First-principles data

1. trigonal BaIrTeO$_{6}$ [No. 149]: r2SCAN and HSE06 peak electromechanical coupling k² of the shear thickness mode 0.6 %, maximum effective transverse piezoelectric stress constant of a clamped thin film 0.24 C m⁻², highest piezoelectric harvester figure of merit 0.58 GPa
2. rhombohedral CrPt$_{2}$Sn$_{4}$ [No. 166]: DFT-r2SCAN real dielectric function ε$_{1}$(633 nm) 2.0, imaginary part of the relative permittivity at 633 nm 19
3. Fe2NiCuN [P4/mmm]: DFT-r2SCAN bare plasma frequency ω$_{pl}$ 3.47 eV, square root of the mean-square Fermi velocity 2.75 ×10⁵ m/s, ρ$_{0}$ × λ 13.5 ×10⁻¹⁶ Ω m², minimum plasma frequency 3.47 eV, plasma frequency along the direction where it is highest 3.49 eV, figure of merit ρλ along the optimal transport axis 13.0 ×10⁻¹⁶ Ω m²
4. monoclinic V$_{3}$Si$_{5}$Ge [No. 5]: PET-MAD-S 1.6 (machine-learned potential) bulk modulus B 169 GPa
5. Si(111) contacted by YSi, with As segregated at the interface: r2SCAN with HSE06 band edges (remark: this method failed its lab check) n-type Schottky barrier 0.40 eV, p-type Schottky barrier 0.71 eV
6. hexagonal Ba$_{3}$(BO$_{3}$)As [No. 194], antisite As on the O sublattice: r2SCAN with HSE06 band edges unpaired-electron count n$_{unp}$ at a net charge of +2 1, unpaired-electron count n$_{unp}$ at a net charge of +1 0.00, unpaired-electron count n$_{unp}$ at a net charge of 0 1, unpaired-electron count n$_{unp}$ at a net charge of -1 0.00
7. rhombohedral SrLa$_{2}$RuO$_{6}$ [No. 148]: HISS calculated max. energy gap near E$_{F}$ 3.241 eV, calculated HOMO-LUMO gap 3.241 eV, maximum local spin moment 1.457 μ_B
8. Bi4MnSe7 [C2/m]: r2SCAN+rVV10 formation energy relative to the convex hull 11 meV atom⁻¹, cohesive energy of the solid 3.22 eV per atom, mass density 7.28 g/cm³, heat of formation with spin-orbit effects included -0.422 eV per atom
9. tetragonal Sr$_{2}$Co$_{3}$RuGe$_{4}$ [No. 115]: DFT-r2SCAN logarithmic derivative of the magnetic moment with respect to volume 0.80, bulk modulus of elasticity 72.9 GPa
10. orthorhombic Ba$_{3}$In$_{8}$Sn$_{3}$ [No. 71]: DFT-r2SCAN atomic volume 30.4 Å3/atom
11. tetragonal Ba$_{4}$SrSn$_{5}$O$_{15}$ [No. 123]: r2SCAN + SOC undoped electrical conductivity over relaxation time along the a axis at 900 K 0.00050 ×10¹⁸ per Ω m s
12. orthorhombic TcP$_{3}$ [No. 62]: DFT-r2SCAN electron effective mass m* 1.00 m0
13. monoclinic Sc$_{7}$C$_{2}$Cl$_{10}$ [No. 12]: DFT-r2SCAN (remark: metallic, and in good metals electrons carry most of the heat) Pugh's ratio B/G 1.39, longitudinal sound velocity 4.83 km/s, speed of sound (transverse waves) 2.93 km/s, Debye sound velocity v$_{D}$ 3.23 km/s, θ$_{Debye}$ 352 K, minimum lattice thermal conductivity 0.80 W/(m·K)
14. rhombohedral Na$_{3}$HgF$_{6}$ [No. 146], external pressure of 4 GPa: DFT-r2SCAN relative volume change -7.455 %
15. ZnMnTi2O6 [R3]: r2SCAN+U bulk modulus B 182 GPa
16. Mg2AlNbO6 [R3]: DFT-r2SCAN atomic volume 10.2 Å3/atom